Ba4YCuW2O12 [P4/mmm] by r²SCAN (remark: has imaginary modes) → largest imaginary phonon frequency -81 cm^-1
MnCl2·H2O [Pnma] by r2SCAN+U+rVV10 (remark: has imaginary modes) → largest imaginary phonon frequency -31 cm^-1, highest phonon frequency ω_max 3673 cm^-1, maximum longitudinal phonon frequency at the Gamma point 3673 cm^-1
chloropyromorphite (Pb5(PO4)3Cl) by r²SCAN (remark: has imaginary modes) → largest imaginary phonon frequency -36 cm^-1, highest phonon frequency ω_max 1084 cm^-1
Ba4Sb2SiSe11 [Cmc21] by r2SCAN+rVV10 (remark: has imaginary modes) → largest imaginary phonon frequency -12 cm^-1, highest phonon frequency ω_max 451 cm^-1, maximum longitudinal phonon frequency at the Gamma point 451 cm^-1
Y2Ge3 [Immm] by r²SCAN (remark: has imaginary modes) → largest imaginary phonon frequency -37 cm^-1, highest phonon frequency ω_max 235 cm^-1
BaZn2F6 [P-31m] by r²SCAN (remark: has imaginary modes) → largest imaginary phonon frequency -29 cm^-1, highest phonon frequency ω_max 453 cm^-1, maximum longitudinal phonon frequency at the Gamma point 453 cm^-1
Sr3CoO5 [I4/mcm] by r2SCAN+U (remark: has imaginary modes) → largest imaginary phonon frequency -108 cm^-1, highest phonon frequency ω_max 756 cm^-1, maximum longitudinal phonon frequency at the Gamma point 734 cm^-1
K2TiF6 [Fm-3m] by r²SCAN (remark: has imaginary modes) → largest imaginary phonon frequency -32 cm^-1, highest phonon frequency ω_max 677 cm^-1, maximum longitudinal phonon frequency at the Gamma point 677 cm^-1
C4H8CaO10P2 [P2/c] by r2SCAN+rVV10 (remark: has imaginary modes) → largest imaginary phonon frequency -31 cm^-1, highest phonon frequency ω_max 3134 cm^-1
CsAlMo2O8 [P-3m1] by r²SCAN (remark: has imaginary modes) → largest imaginary phonon frequency -37 cm^-1, highest phonon frequency ω_max 1026 cm^-1
Ba3Y2WO9 [P-3m1] by r²SCAN (remark: has imaginary modes) → largest imaginary phonon frequency -115 cm^-1, highest phonon frequency ω_max 838 cm^-1
La5AuSe8 [I-4] by r2SCAN+rVV10 (remark: has imaginary modes) → largest imaginary phonon frequency -81 cm^-1, highest phonon frequency ω_max 208 cm^-1, maximum longitudinal phonon frequency at the Gamma point 208 cm^-1
LiGdCr2O8 [I-4m2] by r²SCAN (remark: has imaginary modes) → largest imaginary phonon frequency -91 cm^-1, highest phonon frequency ω_max 1023 cm^-1, maximum longitudinal phonon frequency at the Gamma point 1013 cm^-1
KSc5S8 [C2/m] by r²SCAN (remark: has imaginary modes) → largest imaginary phonon frequency -46 cm^-1, highest phonon frequency ω_max 408 cm^-1, maximum longitudinal phonon frequency at the Gamma point 408 cm^-1
CaTa2O6 [P-31m] by r²SCAN (remark: has imaginary modes) → largest imaginary phonon frequency -30 cm^-1, highest phonon frequency ω_max 761 cm^-1
Sc3TaO7 [Cmcm] by r²SCAN (remark: has imaginary modes) → largest imaginary phonon frequency -163 cm^-1, highest phonon frequency ω_max 937 cm^-1
FeWO4Cl [P4/nmm] by r2SCAN+U+rVV10 (remark: has imaginary modes) → largest imaginary phonon frequency -25 cm^-1, highest phonon frequency ω_max 1030 cm^-1
Cu2NiF9 [C2] by r2SCAN+U (remark: has imaginary modes) → largest imaginary phonon frequency -88 cm^-1, highest phonon frequency ω_max 653 cm^-1, maximum longitudinal phonon frequency at the Gamma point 640 cm^-1
SrAgSbS3 [P21/m] by r²SCAN (remark: has imaginary modes) → largest imaginary phonon frequency -63 cm^-1, highest phonon frequency ω_max 298 cm^-1, maximum longitudinal phonon frequency at the Gamma point 298 cm^-1
BiMgAuTe3 [P21/m] by r2SCAN+rVV10 (remark: has imaginary modes) → largest imaginary phonon frequency -22 cm^-1, highest phonon frequency ω_max 264 cm^-1
Cu2RuO5 [C2/m] by r²SCAN (remark: has imaginary modes) → largest imaginary phonon frequency -14 cm^-1
BaTa6O16 [Amm2] by r²SCAN (remark: has imaginary modes) → largest imaginary phonon frequency -54 cm^-1, highest phonon frequency ω_max 979 cm^-1, maximum longitudinal phonon frequency at the Gamma point 954 cm^-1
Zn3O(SO4)2 [Cmcm] by r²SCAN (remark: has imaginary modes) → largest imaginary phonon frequency -39 cm^-1, highest phonon frequency ω_max 1290 cm^-1, maximum longitudinal phonon frequency at the Gamma point 1290 cm^-1
Nd3Ni6Ga2 [Im-3m] by r²SCAN (remark: has imaginary modes) → largest imaginary phonon frequency -24 cm^-1, highest phonon frequency ω_max 240 cm^-1
CuCoOS [P21/m] by r²SCAN (remark: has imaginary modes) → largest imaginary phonon frequency -87 cm^-1, highest phonon frequency ω_max 686 cm^-1
Ba3AgF7 [Cmcm] by r²SCAN (remark: has imaginary modes) → largest imaginary phonon frequency -49 cm^-1, highest phonon frequency ω_max 372 cm^-1, maximum longitudinal phonon frequency at the Gamma point 372 cm^-1
Ag4HfSe4 [I-42m] by r2SCAN+rVV10 (remark: has imaginary modes) → largest imaginary phonon frequency -14 cm^-1, highest phonon frequency ω_max 251 cm^-1, maximum longitudinal phonon frequency at the Gamma point 251 cm^-1